Task: estimate the GGA-PBEsol result for Pb3Se2SnTe2 (R3m).
Answer: unit cell volume (hexagonal axes) 726.6 Å³, number of formula units Z 3 and volume per atom 30.27 Å³

Task: estimate the GGA-PBEsol result for Co3Ge2Mo3Si (P-6).
Answer: unit cell volume (9 atoms) 116.0 Å³

Task: estimate the r²SCAN result for BiCGaO5 (Pnma).
Answer: unit cell volume (32 atoms) 374.4 Å³ and volume per atom 11.70 Å³

Q: What does GGA-PBEsol give for CdMgSSe (P3m1)?
A: The unit cell volume (4 atoms) is 101.6 Å³.

Task: estimate the r²SCAN result for Ca8In3 (P-1).
Answer: unit cell volume (Z = 2) 732.6 Å³ and volume per atom 33.30 Å³

Task: estimate the r2SCAN+rVV10 result for CrRh5 (Amm2).
Answer: unit cell volume (Z = 2) 158.4 Å³ and volume per atom 13.20 Å³

Task: estimate the GGA-PBE result for Ga4Ti3V (P4/mmm).
Answer: unit cell volume (8 atoms) 122.3 Å³

Q: What does r²SCAN give for Au2Ba8PPd (P2/m)?
A: The unit cell volume (Z = 1) is 571.0 Å³.

Q: What does SevenNet-l3i5 (machine-learned potential) give for TiHfGe2Si2 (C2)?
A: The unit cell volume (12 atoms) is 193.8 Å³ and the volume per atom is 16.15 Å³.

Q: What does r²SCAN give for monoclinic Nb6C5 (C2/m)?
A: The unit cell volume is 266.4 Å³, the number of formula units Z is 2 and the volume per atom is 12.11 Å³.

Q: What does GGA-PBE give for AuLuSn (F-43m)?
A: The unit cell volume is 295.1 Å³ and the number of formula units Z is 4.

Q: What does r2SCAN+rVV10 give for Fe4NaS4 (P2/m)?
A: The unit cell volume (Z = 1) is 175.5 Å³.

Q: What does LDA+U give for molybdic anhydride (P6_322)?
A: The unit cell volume is 90.82 Å³, the number of formula units Z is 2 and the volume per atom is 11.35 Å³.

Task: estimate the HSE result for La2O7SrY2 (Cmc2_1).
Answer: unit cell volume (Z = 4) 771.4 Å³

Q: What does LDA give for Ir2Ta (P2/m)?
A: The unit cell volume is 89.38 Å³ and the number of atoms in the cell is 6.

Task: estimate the HSE result for AuTa4 (I4/m).
Answer: unit cell volume (10 atoms) 179.1 Å³

Task: estimate the r²SCAN result for CdMg3S4 (P-43m).
Answer: unit cell volume 186.6 Å³, number of formula units Z 1 and volume per atom 23.32 Å³

Task: estimate the r²SCAN result for Ca2WSeO8 (I-4).
Answer: unit cell volume (Z = 2) 306.9 Å³

Task: estimate the PET-MAD-S 1.6 (machine-learned potential) result for RbSe (P-6m2).
Answer: unit cell volume 155.3 Å³ and number of atoms in the cell 4

Q: What does r²SCAN give for double perovskite Ba2MgO6U?
A: The unit cell volume (40 atoms) is 590.8 Å³.

Task: estimate the GGA-PBEsol result for Al4CoRhRu2 (Cmmm).
Answer: unit cell volume (16 atoms) 203.7 Å³

Task: estimate the PET-OMat-S (machine-learned potential) result for GaN8Sc5Y2 (C222).
Answer: unit cell volume 391.7 Å³, number of formula units Z 2 and volume per atom 12.24 Å³

Q: What does HSE give for CaGeSiZn2 (Cmcm)?
A: The unit cell volume (20 atoms) is 378.8 Å³.

Task: estimate the RPBE result for inverse spinel magnesium thioindate (Imma).
Answer: unit cell volume 658.8 Å³ and number of atoms in the cell 28